Crystal	Symmetry	Functional	Direct excitonic binding energy corrected for screening by lattice polarization [eV]	Radius of the direct exciton with lattice screening [angstrom]
β-HgCrO4	-	Pollmann-Büttner model on r2SCAN+rVV10, with the ions' screening	0.3078	3.2
Tl2PbI4	#65	Pollmann-Büttner model on r2SCAN+rVV10, with the ions' screening	0.0614	13.1